Calculated properties

Calculations on hafnium triselenide (P2$_1$/m, No. 11) with r²SCAN+D4 yield a magnetic moment of 0.00 μB/atom.

With r2SCAN, we obtain for HfGe (Pnma, No. 62) a mean Bader charge (Hf) of 1.40 e and a mean Bader charge (Ge) of -1.40 e.

Calculations on tetragonal BaO$_2$ (001)/cubic ZnGa$_2$O$_4$ (100) with r²SCAN+rVV10 yield a work of separation of 0.81 J/m² and a shortest distance across of 1.88 Å.

With r²SCAN+U, we obtain for Fe$_4$O$_3$F$_5$ (Cmcm, No. 63) an energy above hull of 38 meV/atom and a density of 4.50 g/cm³.